Simulation summary

Within DFT (r2SCAN), YCuSb2 in P4/nmm is found to have an electrical resistivity along the a axis at 300 K of 15 μΩ·cm and a c-axis resistivity at 300 K of 110 μΩ·cm.